Computed values

Within r²SCAN, orthorhombic Zr6Rh5Cu intermetallic in No. 71 is found to have a wavelength at the reflectance minimum of 470 nm and a reflectance at the dip of 34 %.
Within r²SCAN, orthorhombic La5CoGa2 intermetallic in No. 55 is found to have a wavelength at the reflectance minimum of 610 nm and a reflectance at the dip of 55 %.